Simulation summary

[vdW-DF3-opt1] InGa3PAs3 [Pmm2]: unit-cell volume = 188.2 Å³, number of formula units Z = 1
[DFT-r2SCAN] LaAu2Cd [Fm-3m]: unit cell volume = 371.6 Å³, number of atoms in the cell = 16
[MACE-MPA-0 (machine-learned potential)] Y8ON5 [Cmmm]: cell volume = 474.2 Å³, number of atoms in the cell = 28, volume per atom = 16.94 Å³
[PET-MAD-S 1.6 (machine-learned potential)] SrAu2Al [R-3m]: unit cell volume (hexagonal axes, 12 atoms) = 282.8 Å³, volume per atom = 23.57 Å³